{"formula": "chlorine", "sg": "Cmce, no. 64", "case": "under 4 GPa", "xc": "HSE06+D3", "longest distance from Cl to its first shell of neighbours [Å]": 1.969, "change in volume [%]": -28.03}